Simulation summary

| Crystal | Space group | Case | Theory | Result |
|---|---|---|---|---|
| Bi2Mg4O9 | P-3c1 | Li on Mg's site, site 4d at 1/3 2/3 0.31 | r²SCAN with HSE06 band edges | emission bandwidth at 300 K for electron capture by a center of charge 0 0.57 eV |
| SrCuScS3 | Cmcm | 300 K | r²SCAN | Λ_median of heat-carrying phonons 14 nm; median velocity of the phonons responsible for heat conduction 2.8 km/s; median phonon lifetime (heat-carrying modes) 6.0 ps |